DFT results

With r2SCAN with spin–orbit coupling, we obtain for holes in HfMo2O8 in P-3m1 a max. power factor/τ (T = 300 K) of 22 ×10¹⁰ W/(m K² s), a max. power factor/τ (T = 600 K) of 29 ×10¹⁰ W/(m K² s) and a max. power factor/τ (T = 900 K) of 31 ×10¹⁰ W/(m K² s).
Calculations on holes in Cu2SiS3 in Imm2, No. 44 with HSE06 with spin–orbit coupling yield a max. power factor/τ (T = 300 K) of 12 ×10¹⁰ W/(m K² s), a max. power factor/τ (T = 600 K) of 22 ×10¹⁰ W/(m K² s) and a max. power factor/τ (T = 900 K) of 31 ×10¹⁰ W/(m K² s).
With HSE06 with spin–orbit coupling, we obtain for holes in Ba2LaBiO6 in C2/m a max. power factor/τ (T = 300 K) of 28 ×10¹⁰ W/(m K² s), a max. power factor/τ (T = 600 K) of 46 ×10¹⁰ W/(m K² s) and a max. power factor/τ (T = 900 K) of 54 ×10¹⁰ W/(m K² s).
With r2SCAN with spin–orbit coupling, we obtain for electrons in BaCuSeF in P4/nmm, No. 129 a max. power factor/τ (T = 300 K) of 3.5 ×10¹⁰ W/(m K² s), a max. power factor/τ (T = 600 K) of 10 ×10¹⁰ W/(m K² s) and a max. power factor/τ (T = 900 K) of 23 ×10¹⁰ W/(m K² s).
Calculations on holes in Ga2Te2S in Imm2 with r2SCAN with spin–orbit coupling yield a largest ratio of power factor to scattering time at 300 K with a thermopower of at least 100 μV/K in magnitude of 7.6 ×10¹⁰ W/(m K² s).
Calculations on electrons in kesterite Ag2ZnSnTe4 with r2SCAN with spin–orbit coupling (remark: The undoped crystal's own electrons and holes change the coefficient by 10 μV/K or more up to 10¹⁸ per cm³ at 600 K and up to 10¹⁹ at 900 K, and the second set's often at heavier doping and lower temperature too. Those values hang on the gap, and on giving electrons and holes the same relaxation time. r2SCAN usually makes a gap too narrow. HSE06 gives these bands a gap of 0.69 eV) yield a max. power factor/τ (T = 300 K) of 4.2 ×10¹⁰ W/(m K² s), a max. power factor/τ (T = 600 K) of 12 ×10¹⁰ W/(m K² s) and a max. power factor/τ (T = 900 K) of 20 ×10¹⁰ W/(m K² s).
With r2SCAN with spin–orbit coupling, we obtain for holes in LaScS3 in Pnma a max. power factor/τ (T = 300 K) of 5.9 ×10¹⁰ W/(m K² s), a max. power factor/τ (T = 600 K) of 18 ×10¹⁰ W/(m K² s) and a max. power factor/τ (T = 900 K) of 28 ×10¹⁰ W/(m K² s).
Calculations on electrons in C6H16O4SSn in P-1, No. 2 with HSE06 with spin–orbit coupling yield a max. power factor/τ (T = 300 K) of 3.8 ×10¹⁰ W/(m K² s), a max. power factor/τ (T = 600 K) of 9.4 ×10¹⁰ W/(m K² s) and a max. power factor/τ (T = 900 K) of 13 ×10¹⁰ W/(m K² s).
Calculations on electrons in Zn2(HPO3)2·5H2O in P-1, No. 2 with HSE06 with spin–orbit coupling yield a max. power factor/τ (T = 300 K) of 4.1 ×10¹⁰ W/(m K² s), a max. power factor/τ (T = 600 K) of 11 ×10¹⁰ W/(m K² s) and a max. power factor/τ (T = 900 K) of 16 ×10¹⁰ W/(m K² s).
With r2SCAN with spin–orbit coupling, we obtain for holes in Ba(AsF6)2 in P1 (remark: The holes are so heavy that they may hop rather than move in bands, which the calculation assumes) a max. power factor/τ (T = 300 K) of 2.9 ×10¹⁰ W/(m K² s), a max. power factor/τ (T = 600 K) of 2.3 ×10¹⁰ W/(m K² s) and a max. power factor/τ (T = 900 K) of 2.0 ×10¹⁰ W/(m K² s).
With r2SCAN with spin–orbit coupling, we obtain for electrons in BaAl4Sb2O12 in I4/m, No. 87 a max. power factor/τ (T = 300 K) of 2.8 ×10¹⁰ W/(m K² s), a max. power factor/τ (T = 600 K) of 7.4 ×10¹⁰ W/(m K² s) and a max. power factor/τ (T = 900 K) of 13 ×10¹⁰ W/(m K² s).
Calculations on electrons in lanthanum fluoride in P63/mmc, No. 194 with HSE06 with spin–orbit coupling (remark: The electrons are so heavy that they may hop rather than move in bands, which the calculation assumes) yield a max. power factor/τ (T = 300 K) of 6.4 ×10¹⁰ W/(m K² s) and a max. power factor/τ (T = 600 K) of 4.8 ×10¹⁰ W/(m K² s).
With HSE06 with spin–orbit coupling, we obtain for electrons in RbSn2Cl5 in I4/mcm a largest ratio of power factor to scattering time at 300 K with a thermopower of at least 100 μV/K in magnitude of 7.6 ×10¹⁰ W/(m K² s).
With r2SCAN with spin–orbit coupling, we obtain for electrons in BaAl2Ti2O8 in P-3, No. 147 (remark: The electrons are so heavy that they may hop rather than move in bands, which the calculation assumes) a max. power factor/τ (T = 300 K) of 14 ×10¹⁰ W/(m K² s), a max. power factor/τ (T = 600 K) of 12 ×10¹⁰ W/(m K² s) and a max. power factor/τ (T = 900 K) of 9.5 ×10¹⁰ W/(m K² s).
With r2SCAN with spin–orbit coupling, we obtain for electrons in Ag3In(PO4)2 in C2/m, No. 12 a max. power factor/τ (T = 300 K) of 2.8 ×10¹⁰ W/(m K² s), a max. power factor/τ (T = 600 K) of 7.7 ×10¹⁰ W/(m K² s) and a max. power factor/τ (T = 900 K) of 14 ×10¹⁰ W/(m K² s).
With HSE06 with spin–orbit coupling, we obtain for holes in RbSr4(BO3)3 in Ama2, No. 40 (remark: The holes are so heavy that they may hop rather than move in bands, which the calculation assumes) a max. power factor/τ (T = 300 K) of 4.3 ×10¹⁰ W/(m K² s), a max. power factor/τ (T = 600 K) of 3.5 ×10¹⁰ W/(m K² s) and a max. power factor/τ (T = 900 K) of 2.9 ×10¹⁰ W/(m K² s).
With HSE06 with spin–orbit coupling, we obtain for electrons in double perovskite Ca2LuNbO6 a max. power factor/τ (T = 300 K) of 20 ×10¹⁰ W/(m K² s), a max. power factor/τ (T = 600 K) of 43 ×10¹⁰ W/(m K² s) and a max. power factor/τ (T = 900 K) of 56 ×10¹⁰ W/(m K² s).
With HSE06 with spin–orbit coupling, we obtain for holes in RbBe2P3O10 in C2/c (remark: The holes are so heavy that they may hop rather than move in bands, which the calculation assumes) a max. power factor/τ (T = 300 K) of 3.2 ×10¹⁰ W/(m K² s), a max. power factor/τ (T = 600 K) of 2.1 ×10¹⁰ W/(m K² s) and a max. power factor/τ (T = 900 K) of 1.7 ×10¹⁰ W/(m K² s).
With r2SCAN with spin–orbit coupling, we obtain for holes in langasite-type STGS (remark: The holes are so heavy that they may hop rather than move in bands, which the calculation assumes) a max. power factor/τ (T = 300 K) of 11 ×10¹⁰ W/(m K² s), a max. power factor/τ (T = 600 K) of 10 ×10¹⁰ W/(m K² s) and a max. power factor/τ (T = 900 K) of 10 ×10¹⁰ W/(m K² s).
Calculations on electrons in BaCaO2 in Pnma, No. 62 with r2SCAN with spin–orbit coupling yield a largest ratio of power factor to scattering time at 600 K with a thermopower of at least 100 μV/K in magnitude of 10 ×10¹⁰ W/(m K² s).
With HSE06 with spin–orbit coupling, we obtain for electrons in Ti2GeO6 in P42/mnm a max. power factor/τ (T = 300 K) of 7.3 ×10¹⁰ W/(m K² s), a max. power factor/τ (T = 600 K) of 20 ×10¹⁰ W/(m K² s) and a max. power factor/τ (T = 900 K) of 33 ×10¹⁰ W/(m K² s).
With HSE06 with spin–orbit coupling, we obtain for electrons in Na2MgPb in P63/mmc, No. 194 a largest ratio of power factor to scattering time at 900 K with a thermopower of at least 100 μV/K in magnitude of 55 ×10¹⁰ W/(m K² s).
With HSE06 hybrid DFT, we obtain for holes in TmBi2O4I in P4/mmm, No. 123 a max. power factor/τ (T = 300 K) of 17 ×10¹⁰ W/(m K² s), a max. power factor/τ (T = 600 K) of 34 ×10¹⁰ W/(m K² s) and a max. power factor/τ (T = 900 K) of 54 ×10¹⁰ W/(m K² s).
With HSE06 with spin–orbit coupling, we obtain for holes in La2AgCuO2S2 in P-4m2, No. 115 a max. power factor/τ (T = 300 K) of 10 ×10¹⁰ W/(m K² s), a max. power factor/τ (T = 600 K) of 24 ×10¹⁰ W/(m K² s) and a max. power factor/τ (T = 900 K) of 36 ×10¹⁰ W/(m K² s).
Calculations on electrons in kotoite (magnesium orthoborate) with HSE06 with spin–orbit coupling yield a max. power factor/τ (T = 600 K) of 7.9 ×10¹⁰ W/(m K² s) and a max. power factor/τ (T = 900 K) of 14 ×10¹⁰ W/(m K² s).
Calculations on electrons in silver bismuth sulfide in R-3m, No. 166 with HSE06 with spin–orbit coupling yield a max. power factor/τ (T = 300 K) of 7.7 ×10¹⁰ W/(m K² s), a max. power factor/τ (T = 600 K) of 14 ×10¹⁰ W/(m K² s) and a max. power factor/τ (T = 900 K) of 22 ×10¹⁰ W/(m K² s).
Calculations on electrons in Zn2OSe in I-42d with HSE06 with spin–orbit coupling yield a max. power factor/τ (T = 300 K) of 1.6 ×10¹⁰ W/(m K² s), a max. power factor/τ (T = 600 K) of 4.4 ×10¹⁰ W/(m K² s) and a max. power factor/τ (T = 900 K) of 7.9 ×10¹⁰ W/(m K² s).
Calculations on holes in BaPtTeO6 in P312, No. 149 with HSE06 with spin–orbit coupling (remark: The holes are so heavy that they may hop rather than move in bands, which the calculation assumes) yield a max. power factor/τ (T = 300 K) of 7.3 ×10¹⁰ W/(m K² s), a max. power factor/τ (T = 600 K) of 12 ×10¹⁰ W/(m K² s) and a max. power factor/τ (T = 900 K) of 13 ×10¹⁰ W/(m K² s).
With HSE06 with spin–orbit coupling, we obtain for electrons in Cd2GeSiAs4 in I-4 a largest ratio of power factor to scattering time at 300 K with a thermopower of at least 100 μV/K in magnitude of 1.0 ×10¹⁰ W/(m K² s) and a largest ratio of power factor to scattering time at 600 K with a thermopower of at least 100 μV/K in magnitude of 3.4 ×10¹⁰ W/(m K² s).
Calculations on holes in Cd4Te3Se in P-43m with r2SCAN with spin–orbit coupling (remark: The undoped crystal's own electrons and holes change the coefficient by 10 μV/K or more up to 10¹⁸ per cm³ at 900 K, and the second set's often at heavier doping and lower temperature too. Those values hang on the gap, and on giving electrons and holes the same relaxation time. r2SCAN usually makes a gap too narrow. HSE06 gives these bands a gap of 1.17 eV) yield a max. power factor/τ (T = 300 K) of 5.9 ×10¹⁰ W/(m K² s), a max. power factor/τ (T = 600 K) of 17 ×10¹⁰ W/(m K² s) and a max. power factor/τ (T = 900 K) of 33 ×10¹⁰ W/(m K² s).
With HSE06 with spin–orbit coupling, we obtain for holes in Y3BiO6 in Cmc21 a max. power factor/τ (T = 300 K) of 4.3 ×10¹⁰ W/(m K² s), a max. power factor/τ (T = 600 K) of 9.0 ×10¹⁰ W/(m K² s) and a max. power factor/τ (T = 900 K) of 12 ×10¹⁰ W/(m K² s).
With r2SCAN with spin–orbit coupling, we obtain for holes in SrZn2Sb2 in P-3m1, No. 164 (remark: The undoped crystal's own electrons and holes change the coefficient by 10 μV/K or more up to 10²⁰ per cm³ at 300 K, up to 10²⁰ at 600 K and up to 10²⁰ at 900 K, and the second set's often at heavier doping and lower temperature too. Those values, of which some even have their sign reversed, hang on the overlap, and on giving electrons and holes the same relaxation time. r2SCAN can close a real gap. HSE06 gives these bands a gap of 0.13 eV) a max. power factor/τ (T = 300 K) of 2.7 ×10¹⁰ W/(m K² s), a max. power factor/τ (T = 600 K) of 8.1 ×10¹⁰ W/(m K² s) and a max. power factor/τ (T = 900 K) of 15 ×10¹⁰ W/(m K² s).